According to r2SCAN, Fe₃Pd₂Au (space group C2/m) has a unit cell volume (24 atoms) of 340.6 Å³.
According to revPBE, KEuSiS₄ (space group P2₁) has a cell volume of 396.3 Å³ and a number of atoms in the cell of 14.
At the r2SCAN level, ScTaO4 (space group Cmc21) shows a volume of the unit cell of 304.8 Å³ and a number of atoms in the cell of 24.
According to r²SCAN+D3, AsCl₅ (arsenic(V) chloride) (space group R3m) has a unit-cell volume (hexagonal axes) of 544.7 Å³ and a number of formula units Z of 3.
According to SevenNet-l3i5 (machine-learned potential), Ba₂Au₆Tl₃In₃ (space group Pm) has a volume of the conventional unit cell of 376.1 Å³ and a number of atoms in the cell of 14.
According to r2SCAN, W₂C (tungsten hemicarbide) (space group Pnnm) has a unit-cell volume (6 atoms) of 74.59 Å³.
At the LAK level, HfGeO₄ (hafnium germanate) (space group R-3m) shows a unit cell volume (hexagonal axes, Z = 3) of 180.7 Å³.
At the r2SCAN level, CaIn₂ (space group Imma) shows a unit-cell volume (Z = 4) of 327.7 Å³.
According to MACE-MPA-0 (machine-learned potential), W5Ru3 (space group Pm) has a cell volume V of 122.1 Å³ and a number of formula units Z of 1.
At the r²SCAN-L level, Lu₂C (space group P-3m1) shows a unit cell volume (Z = 1) of 62.32 Å³.
According to r2SCAN, KAlO₂ (potassium metaaluminate) (space group C2) has a cell volume of 301.2 Å³ and a number of atoms in the cell of 16.
According to r2SCAN, AgTlSe₂ (space group R-3m) has a volume of the unit cell (hexagonal axes) of 280.3 Å³, a number of atoms in the cell of 12 and a volume per atom of 23.36 Å³.
At the PBEsol level, ZnY2ScN (space group P4/mmm) shows a unit cell volume of 97.40 Å³ and a number of formula units Z of 1.
According to r2SCAN, Ti₄HfRuC₂N₄ (space group C2) has a volume of the unit cell (Z = 2) of 243.2 Å³ and a volume per atom of 10.14 Å³.
According to SevenNet-l3i5 (machine-learned potential), CeSeF (space group P4/nmm) has a conventional cell volume (6 atoms) of 119.0 Å³.
At the r2SCAN level, Pd₄Zn (space group R-3m) shows a volume of the conventional unit cell (hexagonal axes) of 219.6 Å³ and a number of formula units Z of 3.
According to PBEsol, Y₄CuZn₂Ga (space group R-3m) has a volume of the conventional unit cell (hexagonal axes) of 514.6 Å³ and a number of atoms in the cell of 24.
At the PBEsol level, KLaZr2O6 (space group Amm2) shows a volume of the conventional unit cell of 278.6 Å³, a number of atoms in the cell of 20 and a volume per atom of 13.93 Å³.
At the r2SCAN level, SrPb₂SnO (space group P4/mmm) shows a volume of the conventional unit cell (Z = 1) of 128.6 Å³ and a volume per atom of 25.72 Å³.
At the PBEsol level, Zr₂TaMoC₄ (space group R3m) shows a cell volume (hexagonal axes) of 277.0 Å³ and a number of atoms in the cell of 24.
At the MACE-MPA-0 (machine-learned potential) level, Li₄In₂GaSb (space group R-3m) shows a volume of the conventional unit cell (hexagonal axes) of 463.1 Å³ and a number of formula units Z of 3.
At the PET-OMat-S (machine-learned potential) level, Fe4Ir2GaSn (space group P-4m2) shows a unit cell volume (Z = 1) of 111.0 Å³ and a volume per atom of 13.87 Å³.
At the r2SCAN level, Mo₃Co₃Pt₂ (space group Pmm2) shows a cell volume V (Z = 1) of 112.3 Å³.
According to r2SCAN, Sc₅NiIn₄ (space group P4/mmm) has a cell volume of 209.7 Å³, a number of formula units Z of 1 and a volume per atom of 20.97 Å³.
According to r2SCAN, Ba₂Pd₅P₄ (space group Fmmm) has a unit cell volume (44 atoms) of 879.6 Å³ and a volume per atom of 19.99 Å³.
According to r²SCAN+rVV10, Sn₂BiSbTe₅ (space group R3m) has a cell volume (hexagonal axes, Z = 3) of 906.9 Å³.
At the SevenNet-l3i5 (machine-learned potential) level, Sc2O2S (space group C2/c) shows a conventional cell volume (Z = 4) of 283.3 Å³ and a volume per atom of 14.16 Å³.
According to r2SCAN, Sc₂ZrCo₃ (space group P4/mmm) has a volume of the conventional unit cell (6 atoms) of 95.31 Å³.
At the N12 level, rock-salt baria (space group Fm-3m) shows a unit-cell volume of 166.4 Å³ and a number of formula units Z of 4.
According to r2SCAN, Sr₃In₄Ge₂ (space group C2/m) has a volume of the unit cell of 513.7 Å³ and a number of formula units Z of 2.
According to PBEsol, Fr₂RbBiF₆ (space group Fm-3m) has a conventional cell volume (40 atoms) of 946.9 Å³.
According to PBEsol, Sc6IrAs2 (space group P-62m) has a volume of the unit cell of 176.2 Å³ and a number of formula units Z of 1.